{"compound": "orthorhombic NpAm2N4", "space_group": "Pbam, no. 55", "method": "HSE06", "calculated smallest direct band-gap energy Eg,dir [eV]": 2.08}
{"compound": "AlAs0.8125P0.1875/In0.4375Ga0.5625P on GaAs(001)", "method": "HSE06 + SOC", "Ec(In0.4375Ga0.5625P) - Ec(AlAs0.8125P0.1875) [eV]": 0.155, "Ev(AlAs0.8125P0.1875) - Ev(In0.4375Ga0.5625P) [eV]": -0.159, "calculated band gap Eg of AlAs0.8125P0.1875 [eV]": 1.959, "calculated band gap Eg of In0.4375Ga0.5625P [eV]": 1.955}
{"compound": "hexagonal TiPtGa", "space_group": "P6_3/mmc, no. 194", "method": "r²SCAN", "ε1 at 633 nm": -0.41, "imaginary permittivity ε″ at 633 nm": 19}
{"compound": "triclinic KSbSeS", "space_group": "P-1, no. 2", "method": "r2SCAN+rVV10", "K 3p electron count per atom (filled states)": 6.0, "centre of gravity of the occupied K 3p states with respect to the top of the valence band [eV]": -13.20, "Sb 5s electron count per atom (filled states)": 1.8, "centre of gravity of the occupied Sb 5s states with respect to the top of the valence band [eV]": -8.34, "Sb 5p electron count per atom (filled states)": 2.5, "Se 4p electron count per atom (filled states)": 4.7}
{"compound": "amorphous Hf60Y34Si6 oxide", "method": "r2SCAN+rVV10", "remark": "a learned potential made the glass; this method failed its lab check; its conductivities tend to be low", "harmonic Allen-Feldman heat conductivity at 300 K [W m-1 K-1]": 0.833, "thermal diffusivity at 300 K [mm²/s]": 0.336}
{"compound": "KNaSr2Cl6", "space_group": "R3", "method": "HSE06", "V/N [Å3/atom]": 31.6}
{"compound": "double perovskite Ba2CoMoO6", "method": "r2SCAN+U", "calculated smallest direct band-gap energy Eg,dir [eV]": 2.19}
{"compound": "rhombohedral Pt2S3", "space_group": "R-3m, no. 166", "system": "at a pressure of 4.5 GPa", "method": "N12", "density of states within about 0.2 eV of the Fermi energy [states/eV per atom]": 0.238}
{"compound": "orthorhombic FeCo", "space_group": "Imma, no. 74", "method": "r2SCAN + SOC", "m_orb(Co) for M ∥ a [Bohr magnetons]": 0.065, "Co orbital moment for magnetization along the b axis [Bohr magnetons]": 0.064}
{"compound": "triclinic C14H18N4O4S2", "space_group": "P-1, no. 2", "method": "r2SCAN+rVV10", "effective electron mass at 5° to the a direction [m_e]": 2.8, "conduction-band effective mass 9° off the ac-plane normal [m_e]": 16}
{"compound": "orthorhombic Ba2TaAs3", "space_group": "Cmce, no. 64", "method": "r2SCAN + SOC", "SOC-induced valence-band spin splitting [meV]": 0.00, "valence-band linear Rashba/Dresselhaus spin-splitting coefficient [eV Å]": 0.00, "magnitude of the conduction-band spin splitting [meV]": 0.00, "linear spin-splitting coefficient of the conduction band [eV Å]": 0.00}
{"compound": "monoclinic Ti8CdCu3", "space_group": "C2/m, no. 12", "method": "PBEsol", "V/N [Å3/atom]": 15.6}
{"compound": "amorphous In0.72Sn0.16Al0.12O1.58", "method": "r2SCAN+rVV10", "remark": "a learned potential made the glass", "mass per unit volume [g cm⁻³]": 6.557, "Young's modulus E [GPa]": 116, "mean cationic coordination number ⟨CN⟩": 5.62, "bond length averaged over all bonds [Å]": 2.114, "energy of formation [eV/atom]": -1.95}
{"compound": "Rb2NaReO4", "space_group": "I-4", "method": "r²SCAN", "energy offset between the first and second valence bands [eV]": 2.17}
{"compound": "tetragonal CsScO2", "space_group": "P4/nmm, no. 129", "method": "PBEsol", "low-frequency dielectric constant": 9.8}
{"compound": "monoclinic CsKOsBr6", "space_group": "C2, no. 5", "method": "HSE06", "calculated band-gap energy [eV]": 1.64}
{"compound": "Zr5Sn3P", "space_group": "P63/mcm", "method": "r²SCAN", "V/N [Å3/atom]": 21.2}
{"compound": "rhombohedral K4BeP2", "space_group": "R-3m, no. 166", "system": "V_Be defect", "method": "r2SCAN+rVV10 with HSE06 band edges", "unpaired-spin count for q = +2": 2, "unpaired-spin count for q = +1": 1, "unpaired-spin count for q = 0": 0.00}
{"compound": "monoclinic Zn3Mo2O9", "space_group": "P2_1/m, no. 11", "method": "HSE06", "remark": "doubtful: it includes the strain energy of another functional's geometry", "formation energy per atom [eV/atom]": -1.79}
{"compound": "rhombohedral Tl3AsSe3", "space_group": "R3m, no. 160", "method": "HSE06", "calculated band-gap energy [eV]": 1.02, "measured": "band gap 1.3 eV"}
{"compound": "trigonal Sb5AlN3As3", "space_group": "P3m1, no. 156", "method": "SevenNet-0 (machine-learned potential)", "V/N [Å3/atom]": 23.3}
{"compound": "orthorhombic HfNbSb", "space_group": "Pmmn, no. 59", "method": "r²SCAN", "nearest-neighbour Nb–Sb distance [Å]": 2.84, "nearest-neighbour Hf–Sb distance [Å]": 2.87}
{"compound": "Pm-3m Na3OCl (100) deposited on Fd-3m Ge (100)", "method": "r2SCAN+rVV10", "W_sep [J/m^2]": 1.28, "d_min (film–substrate) [Å]": 1.87, "potential step due to the interface dipole [eV]": -2.07}
{"compound": "C15 CaPt2", "space_group": "Fd-3m, no. 227", "method": "r²SCAN", "electron-phonon interaction constant λel-ph": 0.50, "percentage of the electron-phonon coupling constant λ from the three lowest branches [%]": 23, "superconducting transition temperature [K]": 0.82, "anisotropic Tc [K]": 0.92, "McMillan Tc [K]": 0.90, "Tc^AD [K]": 0.92}